Computed values

crystal & symmetry & system & method & remark & result \\
\hline
Mg₂RuFeO₆ & R3 & R3-ordered, unlike-pair fraction 100% & rVV10 & doubtful: the result may owe much to the strain of another method's geometry & magnetization M 0.26 μB per atom \\
B6As & R-3m & Si on As's site, in the growth that favours it most & r2SCAN with HSE06 band edges & - & formation energy in the 0 charge state with the Fermi level at the valence band maximum 0.92 eV; formation energy in the -1 charge state with the Fermi level at the valence band maximum 1.29 eV \\
VMnAs & Pnma & - & r2SCAN meta-GGA & - & 3d-projected electron count per V site in the occupied bands 4.0; barycentre of the filled part of the V 3d band referenced to the Fermi energy -1.95 eV; 3d-projected electron count per Mn site in the occupied bands 5.8; barycentre of the filled part of the Mn 3d band referenced to the Fermi energy -2.82 eV; 4s-projected electron count per As site in the occupied bands 1.6; barycentre of the filled part of the As 4s band referenced to the Fermi energy -12.60 eV \\
KPuF₄ & P4/mmm & - & r2SCAN+U & - & ΔE_hull 0.0 meV/atom; ρ_calc 6.00 g cm⁻³ \\
PtNiSi & P3m1 & +3.6% [11̄00] uniaxial strain, lateral dimensions fixed & r2SCAN+SOC & - & DOS within ~0.2 eV of EF 0.394 states/eV per atom; total energy per atom referenced to zero strain 15.56 meV/atom; uniaxial stress σ (positive in tension) 9.898 GPa \\
molybdenum(VI) oxide & P6₃/m & - & r2SCAN meta-GGA & - & Fröhlich α (electrons) 7.89; hole Fröhlich coupling constant 8.69; mean polar LO phonon energy 60 meV \\
La₄IrPtSe₂ & P2/m & - & r2SCAN+rVV10 & - & interband ε2 at 0.5 eV 23; interband ε2 at 0.75 eV 17; interband ε2 at 1 eV 12; interband ε2 at 1.25 eV 7.1; interband ε2 at 1.5 eV 7.6; interband ε2 at 2 eV 3.6 \\
LiMnCl₃ & R3̄ & - & HSE06 hybrid DFT & - & calculated minimum direct energy gap 5.29 eV \\
Ba2TmRuO6 & Fm-3m & at 600 K & r2SCAN meta-GGA & - & third-order anharmonic force in classically sampled thermal configurations as a percent of the harmonic force 22; percentage of the inverse lifetime of heat-carrying phonons due to four-phonon collisions 20; off-diagonal contribution to lattice thermal conductivity in percent 10 \\
TiGe & Pnma & lattice parameters set to ZrGe values & PET-MAD-S 1.6 (machine-learned potential) & - & softest optical mode frequency at q = 0 (negative if unstable) 89.68 cm^-1 \\
ScTaRh₂ & P4/mmm & - & r2SCAN meta-GGA & - & V/N 16.1 Å³ per atom \\
Ag₂TeI₈ & C2/m & - & r2SCAN+rVV10 & - & ΔE_hull 59 meV/atom; cohesive energy per atom 1.96 eV per atom; ρ_calc 5.00 g cm⁻³; ΔEf with SOC -0.090 eV per atom \\